Simulation summary

Cs₃SeF [Pm3̄m, #221] by r²SCAN+rVV10 => magnetic moment 0.00 μB/formula unit
ZrScTi₂V₂Ru₂ [P4̄m2, #115] by hybrid DFT (HSE06) => magnetic moment 0.00 μB/formula unit
intermetallic Ca₆AgIn₂ [P3̄m1, #164] by DFT (r2SCAN) => magnetic moment 0.92 μB/formula unit
intermetallic HfZr₂TiPt₄ [P1, #1] by DFT (r2SCAN) => magnetic moment 0.00 μB/formula unit
potassium aluminum telluride KAlTe₂ [I4/mcm, #140] by r²SCAN+rVV10 => magnetic moment 0.00 μB/formula unit
Gd3Co7Ni2B6 [Cmmm] by DFT (r2SCAN) (remark: the magnetic order is undecided) => magnetic moment 19.96 μB/formula unit
intermetallic Li₂Sr [Fd3̄m, #227] by DFT (r2SCAN) => magnetic moment 0.00 μB/formula unit
scandium tin germanide Sc₂SnGe [C2/m, #12] by DFT (r2SCAN) => magnetic moment 0.00 μB/formula unit
thallium copper aluminum oxide TlCuAl₂O₄ [P6̄m2, #187] by HSE06+D3(BJ)-ATM => magnetic moment 0.10 μB/formula unit
vanadium molybdenum oxide VMoO₅ [P4/n, #85] by MS2 (remark: in its own antiferromagnetic order) => magnetic moment 0.00 μB/formula unit
KY₂Ge₂Te₂ [R3̄m, #166] by r²SCAN+rVV10 => magnetic moment 0.00 μB/formula unit
Na₂BaCuGaSi₃ [Pmn2₁, #31] by DFT (r2SCAN) => magnetic moment 0.00 μB/formula unit
titanium aluminum gallium oxide TiAlGa₂O₆ [R3, #146] by vdW-DF2 (remark: another spin order may be lower) => magnetic moment 1.00 μB/formula unit
Tl6CoCl8 [R-3m] by r²SCAN+U+rVV10 => magnetic moment 3.0 μB/formula unit
InBr [Cmcm] by r²SCAN+rVV10 => magnetic moment 0.00 μB/formula unit
indium vanadium oxide InVO₃ [R3c, #161] by revPBE => magnetic moment 1.99 μB/formula unit